Calculated properties

* Ir₆NiCr in P4/mmm: r2SCAN unscreened free-electron (Drude) plasma energy 6.64 eV, minimum unscreened plasma energy over polarizations 6.36 eV, plasmonic quality factor −ε_1/ε_2 at 633 nm 0.34, α_s (opaque sample) 26 %, VLT (10 nm film) 9 %, hyperbolic bandwidth 0.00 eV
* AgCo3Pd2Se8 in R3m: r2SCAN unscreened free-electron (Drude) plasma energy 2.57 eV, minimum unscreened plasma energy over polarizations 2.41 eV, energy of the lowest plasmon mode 19.79 eV, α_s (opaque sample) 51 %, VLT (10 nm film) 28 %, hyperbolic bandwidth 0.00 eV
* Nb3Be2 in P4/mbm: r2SCAN unscreened free-electron (Drude) plasma energy 4.49 eV, minimum unscreened plasma energy over polarizations 4.02 eV, energy of the lowest plasmon mode 20.35 eV, plasmonic quality factor −ε_1/ε_2 at 633 nm 0.05, α_s (opaque sample) 39 %, VLT (10 nm film) 24 %
* Nb₆CP₂ in P2₁/c: r2SCAN unscreened free-electron (Drude) plasma energy 2.63 eV, minimum unscreened plasma energy over polarizations 2.26 eV, energy of the lowest plasmon mode 21.06 eV, α_s (opaque sample) 40 %, VLT (10 nm film) 19 %, hyperbolic bandwidth 0.00 eV
* La₈GeAs₃Te₄ in R3̄m: r²SCAN+rVV10 unscreened free-electron (Drude) plasma energy 3.47 eV, minimum unscreened plasma energy over polarizations 3.22 eV, energy of the lowest plasmon mode 1.10 eV, width of the transparency window above the plasmon 0.00 eV, α_s (opaque sample) 67 %, VLT (10 nm film) 56 %
* SrCaAu10 in Pmmm: r2SCAN unscreened free-electron (Drude) plasma energy 6.00 eV, minimum unscreened plasma energy over polarizations 4.83 eV, plasmonic quality factor −ε_1/ε_2 at 633 nm 0.36, α_s (opaque sample) 32 %, VLT (10 nm film) 40 %, hyperbolic bandwidth 0.00 eV
* Bi₂CuY in P4/nmm: r²SCAN+rVV10 unscreened free-electron (Drude) plasma energy 5.18 eV, minimum unscreened plasma energy over polarizations 3.03 eV, energy of the lowest plasmon mode 14.16 eV, α_s (opaque sample) 41 %, VLT (10 nm film) 20 %, hyperbolic bandwidth 0.00 eV
* Cu₂YAs₂O₄Se₂ in C2/m: r2SCAN unscreened free-electron (Drude) plasma energy 1.75 eV, minimum unscreened plasma energy over polarizations 0.10 eV, energy of the lowest plasmon mode 0.99 eV, width of the transparency window above the plasmon 0.91 eV, α_s (opaque sample) 72 %
* ZrNb3C4 in R-3m: r2SCAN unscreened free-electron (Drude) plasma energy 5.58 eV, minimum unscreened plasma energy over polarizations 5.34 eV, energy of the lowest plasmon mode 17.90 eV, plasmonic quality factor −ε_1/ε_2 at 633 nm 0.10, α_s (opaque sample) 43 %, VLT (10 nm film) 46 %
* ZrCoSn in F-43m: r2SCAN unscreened free-electron (Drude) plasma energy 2.87 eV, energy of the lowest plasmon mode 15.32 eV, α_s (opaque sample) 56 %, VLT (10 nm film) 25 %, absorptive part ε_2 of the interband dielectric function averaged from 800 to 2500 nm 11
* NiLaSi in I4₁md: r2SCAN unscreened free-electron (Drude) plasma energy 2.73 eV, minimum unscreened plasma energy over polarizations 2.27 eV, energy of the lowest plasmon mode 13.83 eV, plasmonic quality factor −ε_1/ε_2 at 633 nm 0.20, α_s (opaque sample) 45 %, VLT (10 nm film) 33 %
* Zn₂AuAgSr in Imm2: r2SCAN unscreened free-electron (Drude) plasma energy 5.61 eV, minimum unscreened plasma energy over polarizations 5.23 eV, energy of the lowest plasmon mode 8.70 eV, plasmonic quality factor −ε_1/ε_2 at 633 nm 1.6, α_s (opaque sample) 24 %, VLT (10 nm film) 36 %